{"formula": "BaZrF6", "sg": "Cmme", "case": "+3% biaxial strain in (001), no Poisson relaxation", "xc": "DD-r2SCANH", "theoretical smallest direct gap [eV]": 11.88}
{"formula": "OsTlO3", "sg": "R-3", "xc": "HISS", "remark": "doubtful: the gap is so narrow that the bands may be crossed or inverted", "theoretical smallest direct gap [eV]": 0.275}
{"formula": "PbSnSSe", "sg": "R-3m", "xc": "HSE06", "theoretical smallest direct gap [eV]": 0.232}
{"formula": "Cd4Zn2SeS3Te2", "sg": "C2", "xc": "LDA", "theoretical smallest direct gap [eV]": 0.381}